Computed values

rhombohedral Fe3SO6 (space group R3, no. 146) was studied in PET-OMat-S (machine-learned potential), where its volume of the conventional unit cell (hexagonal axes) equals 377.2 Å³ and its number of formula units Z equals 3.
Within GGA-PBE, rhombohedral CdHgSe2 (space group R3m, no. 160) is found to have a volume of the conventional unit cell (hexagonal axes) of 364.7 Å³, a number of formula units Z of 3 and a volume per atom of 30.39 Å³.
Within HSE03, orthorhombic LaNiON (space group Pmmm, no. 47) is found to have a volume of the conventional unit cell (4 atoms) of 51.82 Å³ and a volume per atom of 12.95 Å³.
Within PET-OMat-S (machine-learned potential), tetragonal Rb3KSe2Br12 (space group P-4m2, no. 115) is found to have a volume of the conventional unit cell of 638.4 Å³, a number of formula units Z of 1 and a volume per atom of 35.47 Å³.